BaPt₄Sn₄ [P4₂/n, No. 86] by r2SCAN -> distance to the convex hull 69 meV/atom, cohesive energy per atom 4.88 eV per atom, D(E_F) 0.32 per eV per atom, γ_band 6.84 mJ/(mol K²), ρ_calc 10.55 g/cm^3, ΔE_f with SOC -0.647 eV per atom
Ca₂IrAgC [P4/mmm, No. 123] by r2SCAN -> distance to the convex hull 24 meV/atom, cohesive energy per atom 4.70 eV per atom, D(E_F) 0.32 per eV per atom, γ_band 3.75 mJ/(mol K²), ρ_calc 6.46 g/cm^3, ΔE_f with SOC -0.343 eV per atom
Sr4CaGe3 [I4/mcm] by r2SCAN -> distance to the convex hull 12 meV/atom, cohesive energy per atom 3.30 eV per atom, D(E_F) 0.10 per eV per atom, γ_band 2.00 mJ/(mol K²), ρ_calc 3.96 g/cm^3
La₄FeSn [Immm, No. 71] by r2SCAN -> distance to the convex hull 89 meV/atom, cohesive energy per atom 4.22 eV per atom, D(E_F) 0.85 per eV per atom, γ_band 12.06 mJ/(mol K²), ρ_calc 6.66 g/cm^3, ΔE_f with SOC -0.282 eV per atom
Ni₅ZnAl₂ [I4/mmm, No. 139] by r2SCAN -> distance to the convex hull 54 meV/atom, cohesive energy per atom 4.39 eV per atom, D(E_F) 0.54 per eV per atom, γ_band 10.16 mJ/(mol K²), ρ_calc 7.57 g/cm^3
Ti₅FeSb₃ [P6₃/mcm, No. 193] by r2SCAN -> distance to the convex hull 0.0 meV/atom, cohesive energy per atom 4.48 eV per atom, D(E_F) 0.70 per eV per atom, γ_band 14.85 mJ/(mol K²), ρ_calc 6.94 g/cm^3, ΔE_f with SOC -0.506 eV per atom
VMo5 [Cmmm] by r2SCAN -> distance to the convex hull 0.0 meV/atom, cohesive energy per atom 5.55 eV per atom, D(E_F) 0.48 per eV per atom, γ_band 6.84 mJ/(mol K²), ρ_calc 9.65 g/cm^3
Y₂Ag₂Al₃ [C2/m, No. 12] by r2SCAN -> distance to the convex hull 52 meV/atom, cohesive energy per atom 3.96 eV per atom, D(E_F) 0.38 per eV per atom, γ_band 6.30 mJ/(mol K²), ρ_calc 5.49 g/cm^3
La2NCl [R-3m] by r2SCAN -> distance to the convex hull 0.0 meV/atom, cohesive energy per atom 5.34 eV per atom, D(E_F) 0.26 per eV per atom, γ_band 2.44 mJ/(mol K²), ρ_calc 6.17 g/cm^3
YSc₄Se₆ [Cmcm, No. 63] by r2SCAN -> distance to the convex hull 31 meV/atom, cohesive energy per atom 5.17 eV per atom, D(E_F) 0.39 per eV per atom, γ_band 10.0 mJ/(mol K²), ρ_calc 5.08 g/cm^3
ScNi₂Sn [P6₃/mmc, No. 194] by r2SCAN -> distance to the convex hull 12 meV/atom, cohesive energy per atom 4.67 eV per atom, D(E_F) 0.33 per eV per atom, γ_band 3.08 mJ/(mol K²), ρ_calc 7.56 g/cm^3, ΔE_f with SOC -0.525 eV per atom
InMo₃Te₃ [P6₃/m, No. 176] by r2SCAN+rVV10 -> distance to the convex hull 0.0 meV/atom, cohesive energy per atom 4.30 eV per atom, D(E_F) 0.06 per eV per atom, γ_band 1.05 mJ/(mol K²), ρ_calc 7.35 g/cm^3, ΔE_f with SOC -0.270 eV per atom